Simulation summary

* film of cubic ScPd<sub>3</sub> (111) on SiO<sub>2</sub> (101) (I-42d): r²SCAN+rVV10 shortest nearest-neighbour distance across the interface 1.96 Å
* Cd<sub>2</sub>Mg<sub>2</sub>TeSe<sub>3</sub> (C2), Te monovacancy (V<sub>Te</sub>): r²SCAN+rVV10 with HSE06 band edges (remark: further charges may be stable) (0/2+) charge transition level above the VBM 1.15 eV, (0/2+) charge transition level below the CBM 1.23 eV
* Bi<sub>4</sub>Cd<sub>4</sub>Sr<sub>3</sub>BaS<sub>2</sub> (Amm2): DFT-r2SCAN volume per atom 32.2 Å^3/atom
* Ba<sub>4</sub>N<sub>2</sub>BrI (R-3m): DFT-r2SCAN CBM effective mass 0.57 m₀
* ThNiPb (F-43m), (110) surface, 11.6 Å film: r²SCAN+rVV10 work function φ 3.62 eV
* monolayer MoSe<sub>2</sub> stacked on monolayer WSTe: r²SCAN+rVV10 E<sub>bind</sub> 18.1 meV Å⁻², interlayer separation 3.74 Å, interface dipole 0.125 eV
* thallium(III) oxychloride (Pmmn): r²SCAN+rVV10 volume per atom 20.9 Å^3/atom
* In<sub>4</sub>HgP<sub>4</sub>S (R3m), T/K = 300: r²SCAN+rVV10 frequency at 50% cumulative lattice thermal conductivity 67 cm-1, frequency at 90% cumulative lattice thermal conductivity 131 cm-1
* Si<sub>6</sub>S<sub>5</sub> (C2/m): DFT-PBEsol volume per atom 20.2 Å^3/atom
* Nb<sub>4</sub>B<sub>2</sub>SnO (P-6m2): DFT (LDA) volume per atom 13.6 Å^3/atom
* Sn<sub>3</sub>MgTe<sub>4</sub> (P4/mmm): r²SCAN+rVV10 Fermi-level density of states g(E<sub>F</sub>) in the presence of SOC 0.005 per eV per atom
* FeCrSb<sub>4</sub> (P2/m): DFT-r2SCAN closest Fe–Sb contact distance 2.59 Å, closest Cr–Sb contact distance 2.74 Å
* NbAgRb<sub>2</sub>Se<sub>4</sub> (Fddd): r²SCAN+rVV10 elastic constant C<sub>11</sub> 60.7 GPa, elastic constant C<sub>12</sub> 13.2 GPa, elastic constant C<sub>13</sub> 10.4 GPa, elastic constant C<sub>22</sub> 26.8 GPa, elastic constant C<sub>23</sub> 10.2 GPa, elastic constant C<sub>33</sub> 30.5 GPa
* ZnBeSi<sub>2</sub>As<sub>4</sub> (I-4): DFT-HSE06 calculated direct band gap 1.76 eV, calculated E<sub>gap</sub> with SO coupling 1.65 eV, calculated smallest same-k valence-to-conduction gap with SOC 1.65 eV
* Sr<sub>2</sub>NCl<sub>3</sub> (C2/m): r²SCAN+rVV10 electron DOS mass m<sub>de</sub> 8.6 m₀, effective density of states for electrons at room temperature 6.3e+20 per cm³, energy separation between the two lowest conduction bands 1.06 eV, m<sub>h</sub>* 4.3 m₀, hole DOS mass m<sub>dh</sub> 6.1 m₀, effective density of states for holes at room temperature 3.8e+20 per cm³
* cubic rubidium tetrahydridoborate (F-43m): r²SCANh enthalpy of formation -0.46 eV per atom [experiment: RbBH4 (Fm-3m): formation enthalpy = -246 kJ/mol (298 K)]